Compound & Space group & Functional & Intralayer hole effective mass [m_e] & Density of states effective mass of holes [m_e] & VB effective density of states at 300 K [cm⁻³] & VB1–VB2 splitting in the spin channel of the VBM [eV] & Magnitude of the VBM offset between spin channels [eV] \\
\hline
PaTeI2 & Cm & r2SCAN+rVV10 & 1.1 & 2.1 & 7.8e+19 & 0.99 & 0.56 \\